Within r2SCAN, Ta3Al2C [P4132] is found to have a magnetic moment per atom of 0.00 μ_B/atom.

NaSr2AcTe4 [P2/m] was studied in r2SCAN+rVV10, where its volume per atom equals 36.7 Å^3/atom.

AgPuF5 [C2/c] was studied in HSE06, where its computed minimum direct band gap equals 2.91 eV.

ScTi2SnN [P4/mmm] was studied in r2SCAN, where its magnitude of ms(Ti) with SOC equals 0.42 Bohr magnetons.

SnGeSi4 [Imm2] (P = 2 GPa) was studied in HSE06, where its computed band gap Eg equals 0.84 eV.

The (10-11) surface of TaNbGaC [P6_3mc] (top layer C, then Ga and Ta and, on the other side, top layer Ga, then Nb) was studied in r2SCAN, where its surface energy γ̄ (mean of top and bottom surfaces) equals 2.34 J m-2 and its isotropic part of the mean tensile surface stress equals 1.4 N/m.

Ga2AsP(112) [P-4m2] [zincblende (110)] on a BiAlO3(11-20) [R3c] substrate was studied in r2SCAN+rVV10, where its shortest nearest-neighbour distance across the interface equals 1.89 angstrom and its interfacial dipole equals -0.0365 eV.

A (111)-oriented slab of Hf2Co6B (slab thickness of about 9 Å, indexed in the ordered cell, Co atoms nearest the surface replaced with Ni) was studied in r2SCAN, where its electronic density of states near the Fermi level (within about 0.2 eV) equals 0.412 states/eV per atom, its spin polarisation in the vicinity of the Fermi level equals -38.06 % and its highest spin moment of any atom equals 0.824 Bohr magnetons.

A random alloy of La0.125Sc0.875VO4 [I41/amd] was studied in HSE06, where its computed fundamental gap including spin–orbit effects equals 4.14 eV and its computed bowing constant of the band gap equals 0.70 eV.

HfSiS4 [I4_1/amd] was studied in MACE-MPA-0 (machine-learned potential), where its incompressibility equals 80 GPa.

Within r2SCAN, Pb2PtNpO6 [C2/m] is found to have a mh at 7° to the (001) plane normal of 1.3 m_0, a hole effective mass along b of 2.5 m_0 and a hole effective mass at 7° from the a axis of 4.7 m_0.

Within HSE06 + SOC, negative charge carriers (e⁻) in half-Heusler CaAuBi is found to have a S at carrier concentration 1e+18 cm⁻³ and T = 900 K of -77 μV/K, a S at carrier concentration 1e+19 cm⁻³ and T = 900 K of -77 μV/K, a S at carrier concentration 1e+20 cm⁻³ and T = 900 K of -79 μV/K and a S at carrier concentration 1e+21 cm⁻³ and T = 900 K of -57 μV/K.